formula & space group & system & functional & remark & result \\
\hline
SmVO$_4$ (samarium vanadium oxide) & I4$_1$/a & p-type carriers & HSE06 & - & Seebeck coefficient at 600 K (doping 1e+18 per cm³) 818 μV/K; Seebeck coefficient at 600 K (doping 1e+19 per cm³) 620 μV/K; Seebeck coefficient at 600 K (doping 1e+20 per cm³) 422 μV/K; Seebeck coefficient at 600 K (doping 1e+21 per cm³) 227 μV/K \\
LaCrSi (lanthanum chromium silicide) & Pnma & - & r2SCAN & - & calculated band gap 0.17 eV \\
film of cubic YbHg(110) on tetragonal AlInP$_2$(100) [zincblende (110)] & - & - & r2SCAN+rVV10 & this method failed a lab check: work of separation & work of separation 1.56 J/m² \\
BaTiO3 & Amm2 & O vacancy, site 4e at 0.5 0.24 0.27 & r2SCAN with HSE06 band edges & further charges may be stable; By its imaginary polar vibration the perfect crystal would distort at 0 K, and these numbers are for the undistorted form & transition level above valence band (+2/+1) 3.54 eV; transition level below conduction band (+2/+1) 0.20 eV \\